Calculated properties

bilayer with MgBr2 on top of In2Se3-oct; r2SCAN+rVV10; areal binding energy 10.1 meV Å⁻²; interlayer distance 3.60 Å; interface dipole -0.0815 eV
Sc2O3, B migration by the interstitial mechanism, bixbyite, charge +3; RPA+ on HSE06's orbitals (remark: this method missed its lab check); activation energy for 3D migration 2.28 eV
quadruple perovskite LaCu3Cr4O12; r2SCAN+U; distance to the convex hull 0.0 meV per atom; ρ 6.18 g/cm^3
Tl2CoCl2F2 [C2/m, #12]; r2SCAN+U+rVV10; hole DOS effective mass 3.0 m_0; hole effective density of states (Nv) at 300 K 1.3e+20 cm⁻³; separation of the two highest valence bands in the VBM spin channel 0.16 eV
Au4Al [I4/m, #87]; r²SCAN; shortest Au–Al bond length 2.64 Å
Rb2LiScCl6 [Fm-3m, #225]; r2SCAN+rVV10; main component Vzz of the EFG tensor at Rb 0.00 ×10²¹ V/m²; main component Vzz of the EFG tensor at Li 0.00 ×10²¹ V/m²; main component Vzz of the EFG tensor at Sc 0.00 ×10²¹ V/m²; main component Vzz of the EFG tensor at Cl 5.73 ×10²¹ V/m²; chlorine electric field gradient (EFG) asymmetry parameter 0.00; Cl quadrupolar coupling constant CQ (absolute value) 11.3 MHz
BaCuIn2Ge [I4mm, #107]; r²SCAN; phonon cutoff energy 23 meV
Ca2Nb2O7 [Cmc2_1, #36]; r²SCAN; compression modulus 116 GPa
ScHfTe4 [P2/m, #10]; r2SCAN+rVV10; DOS at EF 0.34 per eV per atom
SrCuScSe2S [Cmcm, #63], V_Cu, Δμ at the growth limit of lowest defect ΔHf; r2SCAN with HSE06 band edges; E_f(q = +1, EF = E_VBM) 0.93 eV; E_f(q = 0, EF = E_VBM) 0.69 eV; E_f(q = -1, EF = E_VBM) 0.71 eV
BaSrPd2Al4 [Amm2, #38]; r²SCAN; average Bader volume of Ba 28.5 Å³; average Bader volume of Sr 21.6 Å³; average Bader volume of Pd 33.9 Å³; average Bader volume of Al 17.9 Å³
MgCd3S3Se [Cm, #8]; GGA-PBEsol (remark: doubtful); one-third of the trace of the high-frequency dielectric tensor 5.864; static refractive index n(0) averaged over directions 2.422
Ag2GeBr4 [Fdd2]; r2SCAN+rVV10; heat of formation -0.46 eV per atom
Zr3Ga [I4/mmm, #139]; r²SCAN; Zr 4d partial density of states at the Fermi level per eV per Zr atom 0.85; Ga 4s partial density of states at the Fermi level per eV per Ga atom 0.045; Ga 4p partial density of states at the Fermi level per eV per Ga atom 0.38
AgCu2Cl6 [P-1, #2]; HSE; max. abs. magnetic moment per Cu atom (within atomic spheres) 0.66 μB; max. abs. magnetic moment per Ag atom (within atomic spheres) 0.40 μB; max. abs. magnetic moment per Cl atom (within atomic spheres) 0.19 μB
Cs2NaTlBr6 [Fm-3m, #225]; r2SCAN+rVV10; atomic volume 34.7 Å^3/atom
Si (110)/Ni2Si interface, with P segregation; r²SCAN; interfacial energy per unit area (γ_int) 0.93 J/m²
MgSb4Se7 [P-3m1]; r2SCAN+rVV10; VB1–VB2 splitting 0.33 eV
CrGeO2 [R-3m, #166]; GGA-PBEsol (remark: doubtful: the average over energy may be far from the value at the Fermi level itself, and can even change the other way); DOS near EF (about ±0.4 eV) 0.355 states/eV per atom; spin polarization near EF 70.37 %
Cs3SrPu2Cl9 [P-3m1, #164]; HSE; calculated direct gap Eg^dir 1.10 eV
Ti6GeBi2 [P-62m, #189]; r²SCAN; magnetic moment per atom 0.00 μB/atom
SnNbSe4 [C2/m, #12]; r2SCAN+rVV10; magnetic moment per atom 0.00 μB/atom
Cu2CdGeSe3S [Cm, #8], n-type conduction; HSE06 + SOC; peak relaxation-time-normalized power factor at 300 K 1.6 ×10¹⁰ W/(m K² s); peak relaxation-time-normalized power factor at 600 K 6.9 ×10¹⁰ W/(m K² s); peak relaxation-time-normalized power factor at 900 K 15 ×10¹⁰ W/(m K² s)
Mg2PtGa [P6_3/mmc, #194]; r²SCAN; average Bader volume of Mg 6.5 Å³; average Bader volume of Pt 38.4 Å³; average Bader volume of Ga 19.3 Å³
Ag3CuF6 [P-1, #2]; r2SCAN+U; calculated energy band gap 0.46 eV
CuBe3AlO5 [R3m, #160], temperature: 300; r2SCAN+U; r2SCAN+U BTE mean phonon thermal conductivity at 300 K neglecting phonon-isotope scattering 88.11 W/mK; four-phonon contribution to the total scattering rate of heat-carrying phonons at 300 K (BTE, r2SCAN+U) 6.0 %; r2SCAN+U BTE phonon MFP at 50% thermal conductivity accumulation at 300 K 51.7 nm
SrCaTa2O4N2 [P2_1, #4]; HSE; atomic volume 12.7 Å^3/atom
ScRhAu2 [P4/mmm, #123]; r²SCAN; Au–Au nearest-neighbor distance 2.80 Å; shortest Sc–Rh bond length 2.80 Å
SrCF [C2/m], -3% biaxial strain in the (001) plane; HSEsol; calculated energy band gap 5.05 eV
tetragonal Er2Ge2O7, O_i; HSE (remark: further charges may be stable; 4f levels left out); trap level Et − Ev (+2/+1) 0.38 eV; trap depth Ec − Et (+2/+1) 5.40 eV; trap level Et − Ev (+1/0) 0.89 eV; trap depth Ec − Et (+1/0) 4.88 eV; trap level Et − Ev (0/-2) 2.76 eV; trap depth Ec − Et (0/-2) 3.01 eV
Cs2Li4SbAs [Pmm2, #25]; r2SCAN+rVV10 shifted to the HSE06 gap; calculated absorption edge offset above Eg 0.69 eV; photon energy at which the direct absorption coefficient reaches 10 μm⁻¹ 2.40 eV; direct absorption coefficient at 589 nm 2.5 per μm; theoretical maximum power conversion efficiency of a 0.5 μm thick solar cell from direct absorption 16.9 %
La3Pd2Ga3 [P-62m, #189]; r²SCAN; R(450 nm) 53 %; R(550 nm) 57 %; R(633 nm) 63 %; R(650 nm) 64 %